DFT results

formula & space group & method & result \\
\hline
Bi2O2S & Pnnm & mBEEF & cell volume (Z = 2) 188.4 Å³; volume per atom 18.84 Å³ \\
TaIrSi2 & Pmn21 & DFT (PBE) & unit cell volume 116.0 Å³; number of atoms in the cell 8; volume per atom 14.50 Å³ \\